At the r2SCAN level, SrCa2YRh (P4/mmm) shows a L* value of 78, a CIELAB a* of 0.00, a CIELAB b* of 0.00 and a chroma (C*_ab) of 1.
According to r2SCAN, Y2MgGe2 (P4/mbm) has a L* value of 75, a CIELAB a* of -2, a CIELAB b* of 1 and a chroma (C*_ab) of 2.
According to r2SCAN, PdRh2Te4 (C2/m) has a L* value of 79, a CIELAB a* of 3, a CIELAB b* of 8 and a chroma (C*_ab) of 8.
At the r2SCAN level, BaNi2Al3 (Cmcm) shows a L* value of 75, a CIELAB a* of 0.00, a CIELAB b* of 1 and a chroma (C*_ab) of 1.
At the r²SCAN+rVV10 level, NiCoTe4 (C2/m) shows a L* value of 80, a CIELAB a* of 1, a CIELAB b* of 3 and a chroma (C*_ab) of 3.
According to r2SCAN, HfZr (P-6m2) has a L* value of 83, a CIELAB a* of -3, a CIELAB b* of 3 and a chroma (C*_ab) of 5.
According to r2SCAN, YIr3B2 (P6/mmm) has a L* value of 80, a CIELAB a* of -2, a CIELAB b* of 10 and a chroma (C*_ab) of 10.
At the r2SCAN level, Pd15PtBi4 (P4/mmm) shows a L* value of 85, a CIELAB a* of -1, a CIELAB b* of 2 and a chroma (C*_ab) of 2.
According to r2SCAN, NaCd4As3 (R-3m) has a L* value of 67, a CIELAB a* of 7, a CIELAB b* of -7 and a chroma (C*_ab) of 10.
At the r2SCAN level, Ca3Cu2Sn3 (Cmcm) shows a L* value of 78, a CIELAB a* of -2, a CIELAB b* of 2 and a chroma (C*_ab) of 3.
According to r2SCAN, TiNbMoCo (F-43m) has a L* value of 84, a CIELAB a* of -3, a CIELAB b* of 0.00 and a chroma (C*_ab) of 3.
At the r2SCAN level, LaY3Pd4 (Pm) shows a L* value of 76, a CIELAB a* of 1, a CIELAB b* of 7 and a chroma (C*_ab) of 7.
According to r2SCAN, Y2Pd4Al5 (Fmmm) has a L* value of 78, a CIELAB a* of 1, a CIELAB b* of 13 and a chroma (C*_ab) of 13.
At the r2SCAN level, Sr3IrIn (Pmmn) shows a L* value of 73, a CIELAB a* of 2, a CIELAB b* of -4 and a chroma (C*_ab) of 4.
At the r2SCAN level, NiRhIn2 (P4/mmm) shows a L* value of 73, a CIELAB a* of -1, a CIELAB b* of 7 and a chroma (C*_ab) of 7.
At the r²SCAN+rVV10 level, BiSb (R3m) shows a L* value of 91, a CIELAB a* of -2, a CIELAB b* of -2 and a chroma (C*_ab) of 2.
At the r2SCAN level, TaNb2W (Fm-3m) shows a L* value of 79, a CIELAB a* of 0.00, a CIELAB b* of 2 and a chroma (C*_ab) of 2.
At the r2SCAN level, Fe2P-type Mn2P (P-62m) shows a L* value of 77, a CIELAB a* of 0.00, a CIELAB b* of 5 and a chroma (C*_ab) of 6.
At the r2SCAN level, CaCuAgGa2 (I-4m2) shows a L* value of 86, a CIELAB a* of -2, a CIELAB b* of 11 and a chroma (C*_ab) of 11.
At the r2SCAN level, CuAl2 (Pnma) shows a L* value of 88, a CIELAB a* of 1, a CIELAB b* of -2 and a chroma (C*_ab) of 3.
At the r2SCAN level, Sc6P2TeSe3 (C2/m) shows a L* value of 53, a CIELAB a* of 2, a CIELAB b* of -9 and a chroma (C*_ab) of 9.
At the r2SCAN level, Sr2Pd4GaSi3 (P-4m2) shows a L* value of 87, a CIELAB a* of -4, a CIELAB b* of 12 and a chroma (C*_ab) of 13.
At the r2SCAN level, HfCuGaAl (Pmmm) shows a L* value of 75, a CIELAB a* of 1, a CIELAB b* of -3 and a chroma (C*_ab) of 3.
According to r2SCAN, La12MgNi6 (Im-3) has a L* value of 81, a CIELAB a* of -1, a CIELAB b* of 5 and a chroma (C*_ab) of 5.
According to r2SCAN, Sr4Mg3In (P4/mmm) has a L* value of 82, a CIELAB a* of -4, a CIELAB b* of 3 and a chroma (C*_ab) of 5.
According to r2SCAN, La2MgSn2 (P4/mbm) has a L* value of 75, a CIELAB a* of 2, a CIELAB b* of 0.00 and a chroma (C*_ab) of 2.
According to r2SCAN, NbCoIr (P6_3/mmc) has a L* value of 80, a CIELAB a* of 2, a CIELAB b* of 0.00 and a chroma (C*_ab) of 2.
According to r2SCAN, Sc4AlSnN (Cmcm) has a L* value of 73, a CIELAB a* of 0.00, a CIELAB b* of 1 and a chroma (C*_ab) of 1.
According to r2SCAN, LaMgRu (C2/m) has a L* value of 79, a CIELAB a* of 2, a CIELAB b* of 1 and a chroma (C*_ab) of 2.
At the r2SCAN level, Hf3Mo2Pd (Cmmm) shows a L* value of 78, a CIELAB a* of -2, a CIELAB b* of 8 and a chroma (C*_ab) of 8.
According to r2SCAN, Mg3RhZn (Pmmn) has a L* value of 85, a CIELAB a* of -4, a CIELAB b* of 9 and a chroma (C*_ab) of 10.
At the r2SCAN level, Sc3InO (Cmcm) shows a L* value of 73, a CIELAB a* of -4, a CIELAB b* of 3 and a chroma (C*_ab) of 4.